First-principles data

At the r²SCAN+rVV10 level, cubic La2ZnSe4 [Fd-3m, no. 227] shows an electron band mass of 0.24 m₀. According to r²SCAN+rVV10, orthorhombic BaMg2As2 [Fddd, no. 70] has an electron band mass of 0.32 m₀. At the r²SCAN+U level, triclinic PbV2(P2O7)2 [P-1, no. 2] shows a magnetic polarization J of 0.18 T. According to r²SCAN+rVV10, amorphous Hf14Al7.5La7.2Ti7.2O64.2 (remark: a learned potential made the glass) has a glass-limit thermal conductivity at 300 K from Cahill's formula of 0.99 W/mK, a glass-limit thermal conductivity from Cahill's formula for T ≫ ΘD of 1.1 W/mK, a P-wave velocity VP of 5.34 km/s and a transverse speed of sound of 2.77 km/s. According to r2SCAN meta-GGA, cubic BaGd2O4 [Fd-3m, no. 227] has a Ba 5p orbital occupancy per atom of 5.9, an occupied Ba 5p band centre relative to the VBM of -10.62 eV, a Gd 5d orbital occupancy per atom of 1.2, an occupied Gd 5d band centre relative to the VBM of -2.11 eV, a Gd 4f orbital occupancy per atom of 7.1 and an occupied Gd 4f band centre relative to the VBM of -2.25 eV. At the r2SCAN meta-GGA level, trigonal KNaPbF6 [P-31c, no. 163] shows a K-site Vzz of -0.135 ×10²¹ V/m², a (Vxx − Vyy)/Vzz at the K site of 0.00, an absolute value of eQV_zz/h at the potassium nucleus of 0.197 MHz, a maximum potassium nuclear quadrupole resonance (NQR) frequency of 0.098 MHz, a Na-site Vzz of 0.44 ×10²¹ V/m² and a (Vxx − Vyy)/Vzz at the Na site of 0.00. At the r²SCAN+rVV10 level, C10H8N4 [P-1] shows an effective mass of holes in a direction inclined at 20° to [11−1] of 3.0 m₀ and an effective mass of holes in a direction inclined at 17° to [011] of 8.3 m₀. According to r2SCAN meta-GGA, electron self-trapping in orthorhombic CsNaTiO3 [Cmcm, no. 63] has a self-trapping energy of 0.57 eV, a level position below the CBM of 1.53 eV, a lattice deformation energy of 0.96 eV and an activation energy for hopping of 0.08 eV. At the r²SCAN+rVV10 with HSE06 band edges level, monolayer SnSe on a Tl (10-10) electrode (remark: this method failed a lab check: a barrier's change between two contacts, against spectra) shows an n-type Schottky barrier of 0.503 eV and a p-type Schottky barrier of 1.043 eV. At the r2SCAN meta-GGA level, monoclinic LiAgPdF5 [C2/c, no. 15] shows an energy offset ΔE to the next same-spin valence band of 0.36 eV. According to r²SCAN+SOC, rhombohedral Ag3Bi3TiS8 [R-3m, no. 166] (remark: The undoped crystal's own electrons and holes change the coefficient by 10 μV/K or more up to 10¹⁸ per cm³ at 600 K and up to 10¹⁹ at 900 K, and the second set's often at heavier doping and lower temperature too. Those values hang on the gap, and on giving electrons and holes the same relaxation time. r2SCAN usually makes a gap too narrow. HSE06 gives these bands a gap of 0.89 eV) has an intrinsic S at 300 K of 709 μV K⁻¹, an intrinsic S at 600 K of 378 μV K⁻¹ and an intrinsic S at 900 K of 271 μV K⁻¹. At the r²SCAN+rVV10 level, a neutral Mg vacancy (next to 10 Mg and 2 Si) in Mg14ZnSi [P-6m2] (32-atom cell, from the pure elements) (remark: doubtful: it includes the strain energy of another functional's geometry) shows a formation energy of 0.74 eV. According to TASK, CuScSeS [C2/m] has a computed TASK lowest direct band gap minus fundamental band gap of 0.08 eV. According to r²SCAN+rVV10, monoclinic Ca2YHfBi4 [P2/m, no. 10] has an interband part of Im ε(ω) at a photon energy of 3 eV of 7.7 and an interband part of Im ε(ω) at a photon energy of 5 eV of 9.5. According to HSE12s, monoclinic SrCaVO3 [P2/c, no. 13] (2/2 SL) (remark: not the ground state) has a computed Eg of 2.52 eV. At the r2SCAN meta-GGA level, monoclinic CsRb2HgF6 [P2_1/c, no. 14] shows a density-of-states mass of conduction electrons of 24 m₀, an effective density of states at the conduction band edge at 300 K of 2.9e+21 cm^-3, an energy difference from the first conduction band to the next with the same spin of 0.00 eV, a valence-band hole effective mass of 31 m₀, a hole density-of-states effective mass of 12 m₀ and a VB effective density of states at 300 K of 1.1e+21 cm^-3. According to r2SCAN meta-GGA, orthorhombic YMoN3 [Pmc2_1, no. 26] (T = 300 K) has a lattice heat conductivity of 6.6 W/mK, an isotopically pure lattice thermal conductivity of 6.6 W/mK, a κL at 100 nm grain size of 4.7 W/mK, a thermal diffusivity of the lattice of 2.8 mm²/s, a constant-volume volumetric heat capacity ρc_v of 2.36 MJ/(m³ K) and an anharmonic linewidth/frequency (heat-capacity-weighted, %) of 2.0. According to r2SCAN meta-GGA, KMn5S8 [P-1] has an E above hull of 15 meV per atom, an energy of cohesion of 3.89 eV/atom and a crystal density of 3.45 g/cm³. According to r2SCAN meta-GGA, ScPd9Te2 [P4/mmm] has a reflectivity at 450 nm of 56 %, a reflectivity at 550 nm of 57 %, a reflectivity at 633 nm of 58 % and a reflectivity at 650 nm of 58 %. At the r2SCAN meta-GGA level, monoclinic AgZnGa6 [C2/m, no. 12] shows a bare Drude plasma energy of 6.64 eV, a smallest principal value of unscreened ħω_p of 5.70 eV, a first (lowest) plasmon energy of 13.35 eV, a −Re(ε)/Im(ε) at a wavelength of 633 nm of 0.98, a solar absorptivity of the opaque material of 19 % and a daylight transmittance of a 10 nm film of 11 %. At the r2SCAN meta-GGA level, tetragonal Pt8In [I4/mmm, no. 139] shows an elastic stiffness constant C11 of 350 GPa, an elastic stiffness constant C12 of 179 GPa, an elastic stiffness constant C13 of 217 GPa, an elastic stiffness constant C33 of 312 GPa, an elastic stiffness constant C44 of 82.7 GPa and an elastic stiffness constant C66 of 47.1 GPa. At the r2SCAN meta-GGA level, CaRu4Si2 [Cmmm] shows an interband part of Im ε(ω) at a photon energy of 0.5 eV of 14, an interband part of Im ε(ω) at a photon energy of 0.75 eV of 30, an interband part of Im ε(ω) at a photon energy of 1 eV of 33, an interband part of Im ε(ω) at a photon energy of 1.25 eV of 34, an interband part of Im ε(ω) at a photon energy of 1.5 eV of 34 and an interband part of Im ε(ω) at a photon energy of 2 eV of 34. According to r2SCAN meta-GGA, PtGeAs [Pbca] has a mean atomic volume of 18.0 Å³ per atom. According to DFT (PBEsol), rhombohedral MgYScHfO6 [R3, no. 146] has a GH of 72.38 GPa, a Young's modulus E in the Hill approximation of 187.4 GPa, a stiffness matrix element C11 of 278.0 GPa, a stiffness matrix element C12 of 135.9 GPa, a stiffness matrix element C13 of 87.52 GPa and a stiffness matrix element C33 of 216.1 GPa. According to r2SCAN meta-GGA, interstitial H in amorphous La2O3 (mean over sites) (remark: the same calculation in HSE06 failed its lab check; a learned potential made the glass) has a trap level Et − Ev (+/0) of 3.40 eV, a trap level Et − Ev (0/−) of 1.52 eV and a trap level Et − Ev (+/−) of 2.46 eV. According to r²SCAN+SOC, monoclinic KNaAgF6 [C2, no. 5] has a MCA constant of 0.19 MJ/m³, a magnetic anisotropy ΔE of 0.19 meV per magnetic atom and a magnetic polarization J (spin only) of 0.08 T. At the r2SCAN meta-GGA level, monoclinic YMn4B4 [P2/c, no. 13] shows a log-log slope of magnetic moment versus volume of 2.41 and a bulk modulus B of 157 GPa. According to HSE06 hybrid DFT, BaNi2P2 [I4/mmm] (remark: doubtful: it relaxed to a cell whose proportions differ from the given one's by over 8%) has a lowest ω_opt(Γ) (< 0 if imaginary) of -82.47 cm⁻¹. According to r2SCAN meta-GGA, cubic HoAlF6 [Fm-3m, no. 225] (remark: 4f levels left out) has an E above hull of 48 meV per atom and a crystal density of 4.10 g/cm³. According to HSE06 hybrid DFT, MgSiS3 [P21/m] has a computed Eg of 3.01 eV. At the HSE06 hybrid DFT level, In-site Sr in amorphous InGaZnO4 (arithmetic mean over sites) (remark: this method failed its lab check; a learned potential made the glass) shows a trap level Et − Ev (0/−) of 0.82 eV and a trap depth Ec − Et (0/−) of 1.87 eV. According to r2SCAN meta-GGA, monoclinic BaSn2O3 [C2/c, no. 15] has a closest Sn–O contact distance of 2.05 angstrom and a closest Ba–O contact distance of 2.64 angstrom.